ZrNO₄ in P-1, #2 | r2SCAN+rVV10 | D_calc 3.72 g/cc | formation energy ΔEcp relative to the most competing phases 56 meV atom⁻¹ | cohesive energy per atom 5.66 eV per atom
a-Si₀.₈₅B₀.₁₅O₀.₃₂N₁.₀₇ | r2SCAN+rVV10 (remark: a learned potential made the glass) | material density 2.838 g/cc | modulus of elasticity in tension 205.218 GPa | avg. CN of cations 3.871 | average bond length d_avg 1.691 Å | formation energy relative to the pure elements -1.389 eV per atom
Y₂Te₃ in Fddd, #70 | DFT-r2SCAN | D_calc 5.26 g/cc | formation energy ΔEcp relative to the most competing phases -97 meV atom⁻¹ | cohesive energy per atom 4.71 eV per atom
K₂GeMoN₄ in I-4, #82 | DFT-HSE06 | D_calc 3.788 g/cc | average nearest-neighbor distance ⟨dNN⟩ 2.100 Å | cell length a 5.694 Å | unit cell dimension c 8.187 Å | average nearest-neighbor distance at the 4-coordinate K site 2.898 Å
Ce₂CsS₆ in Amm2, #38 | r2SCAN+rVV10 | D_calc 4.00 g/cc
Al₂Au₇Ag₂ in Imm2, #44 | DFT-r2SCAN | D_calc 14.4 g/cc
amorphous 50HfO₂–24SiO₂–15BaO–11TiO₂ (mol%) | r2SCAN+rVV10 (remark: a learned potential made the glass) | material density 6.32 g/cc
a-Y₄₀O₆₀ | r2SCAN+rVV10 (remark: a learned potential made the glass) | volumetric mass density 5.09 g/cc
amorphous 76.8ZrO₂–8.1Y₂O₃–15.1SiO₂ (mol%) | r2SCAN+rVV10 (remark: a learned potential made the glass) | material density 5.060 g/cc | modulus of elasticity in tension 129.735 GPa | avg. CN of cations 6.211 | average bond length d_avg 2.125 Å | formation energy relative to the pure elements -3.592 eV per atom
VLiS₂ in P6₃/mmc, #194 | DFT-r2SCAN | D_calc 3.35 g/cc | formation energy ΔEcp relative to the most competing phases 59 meV atom⁻¹ | cohesive energy per atom 4.35 eV per atom
wurtzite-stannite MgCu₂SiS₄ | DFT-r2SCAN | D_calc 3.44 g/cc | formation energy ΔEcp relative to the most competing phases 1 meV atom⁻¹ | cohesive energy per atom 4.09 eV per atom [experimental value: density 3.392 g/cm³ (orthorhombic, from X-ray cell)]
Y₅C₂Te₃ in P-6m2, #187 | r2SCAN+rVV10 | D_calc 6.01 g/cc | formation energy ΔEcp relative to the most competing phases 18 meV atom⁻¹ | cohesive energy per atom 5.66 eV per atom | D(EF) 0.19 per eV per atom
VTiLaO₆ in P-1, #2 | DFT-r2SCAN | D_calc 4.84 g/cc | formation energy ΔEcp relative to the most competing phases 49 meV atom⁻¹ | cohesive energy per atom 6.62 eV per atom
Re₂Ti in I4/mmm, #139 | DFT-r2SCAN | D_calc 15.63 g/cc | formation energy ΔEcp relative to the most competing phases 14 meV atom⁻¹ | cohesive energy per atom 6.98 eV per atom | D(EF) 0.51 per eV per atom
ZnMg₂Sc in I4/mmm, #139 | DFT-r2SCAN | D_calc 3.27 g/cc | formation energy ΔEcp relative to the most competing phases 12 meV atom⁻¹ | cohesive energy per atom 2.42 eV per atom | D(EF) 0.40 per eV per atom
Ca8Ag2Sn in C2/m | DFT-r2SCAN (remark: elastically unstable) | D_calc 3.00 g/cc
a-Zr₁₆.₆₇Si₁₆.₆₇O₆₆.₆₇ | r2SCAN+rVV10 (remark: a learned potential made the glass) | material density 3.81 g/cc
a-Si₀.₉B₀.₁O₀.₂₆₄N₁.₁₂₄ | r2SCAN+rVV10 (remark: a learned potential made the glass) | material density 2.925 g/cc | modulus of elasticity in tension 225.199 GPa | avg. CN of cations 3.903 | average bond length d_avg 1.705 Å | formation energy relative to the pure elements -1.352 eV per atom
Ag₃NO₃Se in P2₁3, #198 | r2SCAN+rVV10 | D_calc 6.05 g/cc | formation energy ΔEcp relative to the most competing phases 200 meV atom⁻¹ | cohesive energy per atom 3.44 eV per atom
Ni5Si3 in P63/mcm | DFT-r2SCAN | D_calc 7.05 g/cc | formation energy ΔEcp relative to the most competing phases 38 meV atom⁻¹ | cohesive energy per atom 5.14 eV per atom | D(EF) 0.38 per eV per atom
BiBe₂Ni₅ in P4/nmm, #129 | DFT-r2SCAN | D_calc 8.64 g/cc | formation energy ΔEcp relative to the most competing phases 49 meV atom⁻¹ | cohesive energy per atom 4.33 eV per atom | D(EF) 0.56 per eV per atom
a-Ge₃₃Se₃₆Te₃₁ | r2SCAN+rVV10 (remark: a learned potential made the glass) | material density 4.792 g/cc | modulus of elasticity in tension 18.536 GPa | average coordination number Z 2.663 | average bond length d_avg 2.509 Å | formation energy relative to the pure elements -0.079 eV per atom
AgAsSe₃ in P2₁, #4 | r2SCAN+rVV10 | D_calc 5.64 g/cc | formation energy ΔEcp relative to the most competing phases 130 meV atom⁻¹ | cohesive energy per atom 2.86 eV per atom | D(EF) 0.21 per eV per atom
AlOsFe₂ in Pmmm, #47 | DFT-r2SCAN | D_calc 10.58 g/cc | cohesive energy per atom 5.44 eV per atom | D(EF) 0.466 per eV per atom
Tl₄GeS₄ in Cc, #9 | r2SCAN+rVV10 | D_calc 6.88 g/cc | formation energy ΔEcp relative to the most competing phases -25 meV atom⁻¹ | cohesive energy per atom 3.36 eV per atom [experimental value: Tl4GeS4 (monoclinic): density 6.84 g/cm³ (X-ray density)]
a-Ge₈As₅Se₇₁S₁₆ | r2SCAN+rVV10 (remark: a learned potential made the glass) | material density 3.902 g/cc | modulus of elasticity in tension 12.299 GPa | average coordination number Z 2.210 | average bond length d_avg 2.332 Å | formation energy relative to the pure elements 0.003 eV per atom
a-In₁₄Ga₈Te₇₃Se₅ | r2SCAN+rVV10 (remark: a learned potential made the glass) | material density 5.67 g/cc
amorphous 49.1ZnO–17Ga₂O₃–33.9GeO₂ (mol%) | r2SCAN+rVV10 (remark: a learned potential made the glass) | material density 5.11 g/cc
amorphous Ni44Ti27Al19P10 | DFT-r2SCAN (remark: a learned potential made the glass; some cells are partly ordered) | material density 5.99 g/cc
Nb₂Si in I4/mcm, #140 | DFT-r2SCAN | D_calc 7.277 g/cc | average nearest-neighbor distance ⟨dNN⟩ 2.613 Å | cell length a 6.180 Å | unit cell dimension c 5.111 Å | average nearest-neighbor distance at the 15-coordinate Nb site 3.032 Å
Ti₇MnSr₆Ba₂O₂₄ in Cmm2, #35 | r2SCAN+U | D_calc 5.42 g/cc | formation energy ΔEcp relative to the most competing phases 14 meV atom⁻¹
a-Sb₃₃Ge₁₇Te₅₀ | r2SCAN+rVV10 (remark: a learned potential made the glass) | material density 5.769 g/cc | modulus of elasticity in tension 22.352 GPa | average coordination number Z 2.850 | average bond length d_avg 2.834 Å | formation energy relative to the pure elements 0.044 eV per atom